Rh (001) on CaO (001) by r2SCAN+rVV10 (remark: this method failed a lab check: a work of adhesion's change between two substrates) → work of separation 1.18 J/m^2, min(W_sep, 2γ_metal) 1.18 J/m^2, Young contact angle θY 128 degrees
Hf₃MoSe₆ (hafnium molybdenum selenide) (R3̄) by PBEsol → density of states within about 0.2 eV of the Fermi energy 0.514 states/eV per atom, near-EF spin polarization -16.84 %, highest spin magnetic moment among all atomic sites 0.410 μB